Calculated properties

trigonal copper cobalt selenide CuCo2Se3 [P3m1, trigonal]
functional: r2SCAN+rVV10
unit cell volume (Z = 8): 818.4 Å³